Calculated properties

Formula & Symmetry & Case & Theory & Result \\
\hline
LiHgPO4 & P-421m & at 300 K & r²SCAN+rVV10 & cutoff frequency for 50% of the phonon heat transport in 100 nm grains 73 cm^-1; cutoff frequency for 90% of the phonon heat transport in 100 nm grains 203 cm^-1 \\
K2MnU3O11 & R-3c & at 600 K & r²SCAN+U & cutoff frequency for 50% of the phonon heat transport in 100 nm grains 56 cm^-1; cutoff frequency for 90% of the phonon heat transport in 100 nm grains 677 cm^-1 \\
Bi2In3S7 & Cmc2_1 & for T = 300 K & r²SCAN+rVV10 & cutoff frequency for 50% of the phonon heat transport in 100 nm grains 30 cm^-1; cutoff frequency for 90% of the phonon heat transport in 100 nm grains 115 cm^-1 \\
epsilon-Mg2(PO4)(OH) & - & for T = 300 K & DFT (r2SCAN) & cutoff frequency for 90% of the phonon heat transport in 100 nm grains 282 cm^-1 \\
TbMoO4Cl & C2/m & for T = 300 K & DFT (r2SCAN) & cutoff frequency for 50% of the phonon heat transport in 100 nm grains 50 cm^-1; cutoff frequency for 90% of the phonon heat transport in 100 nm grains 223 cm^-1 \\
Li2SiO3 & Cmc2_1 & for T = 600 K & DFT (r2SCAN) & cutoff frequency for 50% of the phonon heat transport in 100 nm grains 122 cm^-1; cutoff frequency for 90% of the phonon heat transport in 100 nm grains 416 cm^-1 \\
La2ZnS4 & Pnma & for T = 300 K & r²SCAN+rVV10 & cutoff frequency for 50% of the phonon heat transport in 100 nm grains 43 cm^-1; cutoff frequency for 90% of the phonon heat transport in 100 nm grains 122 cm^-1 \\
ordered Sr0.2Ca0.8Se & C2/m & for T = 300 K & r²SCAN+rVV10 & cutoff frequency for 50% of the phonon heat transport in 100 nm grains 87 cm^-1; cutoff frequency for 90% of the phonon heat transport in 100 nm grains 138 cm^-1 \\
KNa2YSi6O15 & Imma & for T = 300 K & DFT (r2SCAN) & cutoff frequency for 90% of the phonon heat transport in 100 nm grains 245 cm^-1 \\
Cs2NaYSb2 & Ibam & for T = 300 K & r²SCAN+rVV10 & cutoff frequency for 50% of the phonon heat transport in 100 nm grains 31 cm^-1; cutoff frequency for 90% of the phonon heat transport in 100 nm grains 114 cm^-1 \\